DFT results

1. InSb$_{2}$Se (space group C2/m): HSE06 with spin–orbit coupling intrinsic carrier concentration at 300 K 3.9e+17 cm⁻³, intrinsic carrier concentration at 600 K 5.8e+18 cm⁻³, intrinsic carrier concentration at 900 K 2.2e+19 cm⁻³
2. BaSrSn (space group Pnma): r²SCAN with spin–orbit coupling (remark: The undoped crystal's own electrons and holes change the coefficient by 10 μV/K or more up to 10¹⁹ per cm³ at 600 K and up to 10²⁰ at 900 K, and the second set's often at heavier doping and lower temperature too. Those values, of which some even have their sign reversed, hang on the gap, and on giving electrons and holes the same relaxation time. r2SCAN usually makes a gap too narrow. HSE06 gives these bands a gap of 0.33 eV) intrinsic carrier concentration at 300 K 3.3e+16 cm⁻³, intrinsic carrier concentration at 600 K 2.3e+18 cm⁻³, intrinsic carrier concentration at 900 K 1.5e+19 cm⁻³
3. β-arsenic tritelluride (space group R$\bar{3}$m): HSE06 with spin–orbit coupling intrinsic carrier concentration at 300 K 6.1e+15 cm⁻³, intrinsic carrier concentration at 600 K 9.9e+17 cm⁻³, intrinsic carrier concentration at 900 K 8.5e+18 cm⁻³
4. Ba$_{2}$CaIn$_{2}$As$_{4}$ (space group C2/m): r²SCAN with spin–orbit coupling (remark: The undoped crystal's own electrons and holes change the coefficient by 10 μV/K or more up to 10¹⁹ per cm³ at 600 K and up to 10¹⁹ at 900 K, and the second set's often at heavier doping and lower temperature too. Those values, of which some even have their sign reversed, hang on the gap, and on giving electrons and holes the same relaxation time. r2SCAN usually makes a gap too narrow. HSE06 gives these bands a gap of 0.76 eV) intrinsic carrier concentration at 300 K 2e+15 cm⁻³, intrinsic carrier concentration at 600 K 6.4e+17 cm⁻³, intrinsic carrier concentration at 900 K 6.1e+18 cm⁻³
5. Ca$_{4}$Bi$_{2}$O (space group I4/mmm): r²SCAN with spin–orbit coupling (remark: The undoped crystal's own electrons and holes change the coefficient by 10 μV/K or more up to 10¹⁸ per cm³ at 900 K, and the second set's often at heavier doping and lower temperature too. Those values hang on the gap, and on giving electrons and holes the same relaxation time. r2SCAN usually makes a gap too narrow. HSE06 gives these bands a gap of 0.87 eV) intrinsic carrier concentration at 300 K 1.6e+13 cm⁻³, intrinsic carrier concentration at 600 K 2.9e+16 cm⁻³, intrinsic carrier concentration at 900 K 5.1e+17 cm⁻³
6. Bi$_{3}$InS$_{6}$ (space group R3m): HSE06 with spin–orbit coupling intrinsic carrier concentration at 600 K 1.3e+16 cm⁻³, intrinsic carrier concentration at 900 K 3.8e+17 cm⁻³
7. SrCaAgBi (space group F$\bar{4}$3m): HSE06 with spin–orbit coupling intrinsic carrier concentration at 300 K 7.7e+18 cm⁻³, intrinsic carrier concentration at 600 K 4.1e+19 cm⁻³, intrinsic carrier concentration at 900 K 1.1e+20 cm⁻³
8. La$_{5}$Pb$_{3}$P (space group P6$_{3}$/mcm): r²SCAN with spin–orbit coupling (remark: The undoped crystal's own electrons and holes change the coefficient by 10 μV/K or more up to 10²⁰ per cm³ at 300 K, up to 10²¹ at 600 K and up to 10²¹ at 900 K, and the second set's often at heavier doping and lower temperature too. Those values, of which some even have their sign reversed, hang on the gap, and on giving electrons and holes the same relaxation time. r2SCAN can close a real gap. HSE06 gives these bands no gap) intrinsic carrier concentration at 300 K 5.8e+19 cm⁻³, intrinsic carrier concentration at 600 K 2.1e+20 cm⁻³, intrinsic carrier concentration at 900 K 4.5e+20 cm⁻³
9. laitakarite (Bi$_{4}$Se$_{3}$): r²SCAN with spin–orbit coupling (remark: The undoped crystal's own electrons and holes change the coefficient by 10 μV/K or more up to 10²⁰ per cm³ at 300 K, up to 10²⁰ at 600 K and up to 10²¹ at 900 K, and the second set's often at heavier doping and lower temperature too. Those values, of which some even have their sign reversed, hang on the overlap, and on giving electrons and holes the same relaxation time. r2SCAN can close a real gap. HSE06 gives these bands no gap) intrinsic carrier concentration at 300 K 9.5e+19 cm⁻³, intrinsic carrier concentration at 600 K 1.2e+20 cm⁻³, intrinsic carrier concentration at 900 K 1.7e+20 cm⁻³
10. Mg$_{3}$Hf$_{2}$TiN$_{6}$ (space group C2/m): r²SCAN with spin–orbit coupling (remark: The undoped crystal's own electrons and holes change the coefficient by 10 μV/K or more up to 10¹⁸ per cm³ at 900 K, and the second set's often at heavier doping and lower temperature too. Those values hang on the gap, and on giving electrons and holes the same relaxation time. r2SCAN usually makes a gap too narrow. HSE06 gives these bands a gap of 1.73 eV) intrinsic carrier concentration at 600 K 2.6e+15 cm⁻³, intrinsic carrier concentration at 900 K 1.9e+17 cm⁻³
11. cubic lanthanum trihydride: r²SCAN with spin–orbit coupling (remark: The undoped crystal's own electrons and holes change the coefficient by 10 μV/K or more up to 10¹⁸ per cm³ at 300 K, up to 10¹⁹ at 600 K and up to 10²⁰ at 900 K, and the second set's often at heavier doping and lower temperature too. Those values hang on the gap, and on giving electrons and holes the same relaxation time. r2SCAN usually makes a gap too narrow. HSE06 gives these bands a gap of 0.21 eV) intrinsic carrier concentration at 300 K 1.9e+18 cm⁻³, intrinsic carrier concentration at 600 K 1.3e+19 cm⁻³, intrinsic carrier concentration at 900 K 3.5e+19 cm⁻³
12. indium(III) oxide (space group Pnma): r²SCAN with spin–orbit coupling (remark: The undoped crystal's own electrons and holes change the coefficient by 10 μV/K or more up to 10¹⁸ per cm³ at 600 K and up to 10¹⁹ at 900 K, and the second set's often at heavier doping and lower temperature too. Those values, of which some even have their sign reversed, hang on the gap, and on giving electrons and holes the same relaxation time. r2SCAN usually makes a gap too narrow. HSE06 gives these bands a gap of 1.68 eV) intrinsic carrier concentration at 600 K 1.3e+16 cm⁻³, intrinsic carrier concentration at 900 K 5.1e+17 cm⁻³
13. MgZn$_{2}$As$_{2}$ (space group P$\bar{3}$m1): r²SCAN with spin–orbit coupling (remark: The undoped crystal's own electrons and holes change the coefficient by 10 μV/K or more up to 10¹⁹ per cm³ at 600 K and up to 10²⁰ at 900 K, and the second set's often at heavier doping and lower temperature too. Those values, of which some even have their sign reversed, hang on the gap, and on giving electrons and holes the same relaxation time. r2SCAN usually makes a gap too narrow. HSE06 gives these bands a gap of 0.58 eV) intrinsic carrier concentration at 300 K 6.3e+15 cm⁻³, intrinsic carrier concentration at 600 K 1e+18 cm⁻³, intrinsic carrier concentration at 900 K 7.3e+18 cm⁻³
14. KLaPdO$_{3}$ (space group C2/m): r²SCAN with spin–orbit coupling (remark: The undoped crystal's own electrons and holes change the coefficient by 10 μV/K or more up to 10¹⁹ per cm³ at 600 K and up to 10²⁰ at 900 K, and the second set's often at heavier doping and lower temperature too. Those values, of which some even have their sign reversed, hang on the gap, and on giving electrons and holes the same relaxation time. r2SCAN usually makes a gap too narrow. HSE06 gives these bands a gap of 2.19 eV) intrinsic carrier concentration at 600 K 5.3e+17 cm⁻³, intrinsic carrier concentration at 900 K 8.3e+18 cm⁻³
15. zirconium triselenide (space group Cmcm): HSE06 with spin–orbit coupling intrinsic carrier concentration at 600 K 1.6e+16 cm⁻³, intrinsic carrier concentration at 900 K 5.8e+17 cm⁻³
16. Sr$_{2}$Ca$_{3}$Sb$_{4}$ (space group P2$_{1}$/c): r²SCAN with spin–orbit coupling (remark: The undoped crystal's own electrons and holes change the coefficient by 10 μV/K or more up to 10¹⁸ per cm³ at 300 K, up to 10²⁰ at 600 K and up to 10²⁰ at 900 K, and the second set's often at heavier doping and lower temperature too. Those values, of which some even have their sign reversed, hang on the gap, and on giving electrons and holes the same relaxation time. r2SCAN usually makes a gap too narrow. HSE06 gives these bands a gap of 0.52 eV) intrinsic carrier concentration at 300 K 4.2e+17 cm⁻³, intrinsic carrier concentration at 600 K 1.9e+19 cm⁻³, intrinsic carrier concentration at 900 K 8.8e+19 cm⁻³
17. KHgSb (space group P63/mmc): r²SCAN with spin–orbit coupling (remark: The undoped crystal's own electrons and holes change the coefficient by 10 μV/K or more up to 10¹⁸ per cm³ at 300 K, up to 10²⁰ at 600 K and up to 10²⁰ at 900 K, and the second set's often at heavier doping and lower temperature too. Those values, of which some even have their sign reversed, hang on the gap, and on giving electrons and holes the same relaxation time. r2SCAN usually makes a gap too narrow. HSE06 gives these bands a gap of 0.29 eV) intrinsic carrier concentration at 300 K 5.6e+17 cm⁻³, intrinsic carrier concentration at 600 K 6.8e+18 cm⁻³, intrinsic carrier concentration at 900 K 2e+19 cm⁻³
18. Ca$_{3}$Al$_{2}$P$_{4}$ (space group C2/c): HSE06 with spin–orbit coupling intrinsic carrier concentration at 900 K 3.6e+14 cm⁻³
19. CaMgIn$_{4}$S$_{8}$ (space group R3m): HSE06 with spin–orbit coupling intrinsic carrier concentration at 900 K 5.1e+15 cm⁻³
20. Ruddlesden–Popper Ba$_{3}$Hf$_{2}$S$_{7}$ (space group I4/mmm): r²SCAN with spin–orbit coupling (remark: The undoped crystal's own electrons and holes change the coefficient by 10 μV/K or more up to 10¹⁸ per cm³ at 900 K, and the second set's often at heavier doping and lower temperature too. Those values hang on the gap, and on giving electrons and holes the same relaxation time. r2SCAN usually makes a gap too narrow. HSE06 gives these bands a gap of 1.49 eV) intrinsic carrier concentration at 600 K 5.2e+15 cm⁻³, intrinsic carrier concentration at 900 K 2.8e+17 cm⁻³
21. Sn$_{5}$SeS$_{4}$ (space group C2/m): r²SCAN with spin–orbit coupling (remark: The undoped crystal's own electrons and holes change the coefficient by 10 μV/K or more up to 10¹⁹ per cm³ at 300 K, up to 10²⁰ at 600 K and up to 10²⁰ at 900 K, and the second set's often at heavier doping and lower temperature too. Those values, of which some even have their sign reversed, hang on the gap, and on giving electrons and holes the same relaxation time. r2SCAN usually makes a gap too narrow. HSE06 gives these bands a gap of 0.13 eV) intrinsic carrier concentration at 300 K 1.3e+18 cm⁻³, intrinsic carrier concentration at 600 K 1.4e+19 cm⁻³, intrinsic carrier concentration at 900 K 4.2e+19 cm⁻³
22. DyAgTe$_{2}$ (space group P$\bar{4}$2$_{1}$m): r²SCAN with spin–orbit coupling (remark: The undoped crystal's own electrons and holes change the coefficient by 10 μV/K or more up to 10¹⁸ per cm³ at 900 K, and the second set's often at heavier doping and lower temperature too. Those values hang on the gap, and on giving electrons and holes the same relaxation time. r2SCAN usually makes a gap too narrow. In the DFT code and without spin-orbit coupling, HSE06 gives these bands a gap of 1.42 eV) intrinsic carrier concentration at 600 K 2.3e+15 cm⁻³, intrinsic carrier concentration at 900 K 1.4e+17 cm⁻³